Calculated properties

anti-bixbyite Mg$_{3}$N$_{2}$ by DFT-r2SCAN → unit cell volume 980.0 Å³, number of atoms in the cell 80
YAl2N3 (space group Amm2) by DFT-HSE06 → volume of the unit cell (24 atoms) 296.3 Å³